Simulation summary

| Crystal | Method | Remark | Total thermal conductivity κ at 300 K [W/mK] | Thermal conductivity due to electrons at 300 K [W/mK] | Vibrational thermal conductivity κ_vib (300 K) [W/mK] |
|---|---|---|---|---|---|
| amorphous Ta0.46Ti0.44Ni0.1 | r2SCAN | a learned potential made the glass; some cells are partly ordered; this method failed its lab check | 5.23 | 4.76 | 0.47 |
| amorphous Ta0.4Ti0.36Si0.24 | r2SCAN | a learned potential made the glass; this method failed its lab check | 4.14 | 3.72 | 0.42 |
| amorphous Ni60B40 | r2SCAN | a learned potential made the glass; this method failed its lab check | 5.23 | 4.34 | 0.89 |